{"compound": "BaB2Se4", "space_group": "Cccm", "system": "Eu on Ba's site", "method": "r²SCAN+rVV10 with HSE06 band edges", "number of unpaired electrons (q = +1)": 6, "number of unpaired electrons (q = 0)": 7}
{"compound": "HgCu₂SiTe₃Se", "space_group": "#8", "system": "substitutional chromium impurity at the copper site", "method": "r²SCAN+rVV10 with HSE06 band edges", "remark": "further charges may be stable", "number of unpaired electrons (q = +1)": 4, "number of unpaired electrons (q = 0)": 5}
{"compound": "Ti₃Pb₂O₈", "space_group": "#12", "system": "substitutional niobium impurity at the titanium site, site 4h at 0 0.26 0.5", "method": "r²SCAN+rVV10 with HSE06 band edges", "number of unpaired electrons (q = +1)": 0.00, "number of unpaired electrons (q = 0)": 1}
{"compound": "NbAlSr₄O₈", "space_group": "#14", "system": "substitutional nitrogen impurity at the oxygen site, site 4e at 0.05 0.71 0.87", "method": "r²SCAN with HSE06 band edges", "number of unpaired electrons (q = +2)": 1, "number of unpaired electrons (q = 0)": 1, "number of unpaired electrons (q = -1)": 0.00}
{"compound": "β-TaLi₃O₄", "space_group": "#15", "system": "substitutional magnesium impurity at the lithium site, site 8f at 0.04 0.1 0.13", "method": "r²SCAN with HSE06 band edges", "remark": "further charges may be stable", "number of unpaired electrons (q = +1)": 0.00, "number of unpaired electrons (q = 0)": 1, "number of unpaired electrons (q = -3)": 0.00}
{"compound": "tetragonal LaOF", "system": "antisite oxygen on the fluorine sublattice", "method": "r²SCAN with HSE06 band edges", "remark": "further charges may be stable", "number of unpaired electrons (q = 0)": 1, "number of unpaired electrons (q = -1)": 0.00}
{"compound": "α-quartz-type GaAsO₄", "space_group": "#152", "system": "substitutional chromium impurity at the gallium site", "method": "r²SCAN with HSE06 band edges", "number of unpaired electrons (q = +3)": 0.00, "number of unpaired electrons (q = +2)": 1, "number of unpaired electrons (q = +1)": 2, "number of unpaired electrons (q = 0)": 3, "number of unpaired electrons (q = -1)": 4, "number of unpaired electrons (q = -3)": 2}
{"compound": "anatase TiO₂", "system": "tungsten interstitial", "method": "r²SCAN with HSE06 band edges", "remark": "further charges may be stable", "number of unpaired electrons (q = +6)": 0.00, "number of unpaired electrons (q = +5)": 1, "number of unpaired electrons (q = +4)": 0.00, "number of unpaired electrons (q = +2)": 0.00}
{"compound": "TaLi₇O₆", "space_group": "#146", "system": "substitutional chlorine impurity at the oxygen site, site 9b at 0.06 0.35 0.93", "method": "r²SCAN with HSE06 band edges", "remark": "further charges may be stable", "number of unpaired electrons (q = +1)": 0.00, "number of unpaired electrons (q = 0)": 1}
{"compound": "CuLa₃SiS₇", "space_group": "#173", "system": "vacancy on the lanthanum sublattice", "method": "r²SCAN with HSE06 band edges", "remark": "further charges may be stable", "number of unpaired electrons (q = +1)": 0.00, "number of unpaired electrons (q = -2)": 1, "number of unpaired electrons (q = -3)": 0.00}
{"compound": "La2ScAlO6", "space_group": "P21/c", "system": "Eu on La's site", "method": "r²SCAN with HSE06 band edges", "number of unpaired electrons (q = 0)": 6, "number of unpaired electrons (q = -1)": 7}
{"compound": "ScAu₃O₆", "space_group": "#2", "system": "substitutional carbon impurity at the oxygen site, site 2i at 0.18 0.14 0.65", "method": "r²SCAN with HSE06 band edges", "remark": "further charges may be stable", "number of unpaired electrons (q = 0)": 0.00, "number of unpaired electrons (q = -1)": 1, "number of unpaired electrons (q = -2)": 0.00}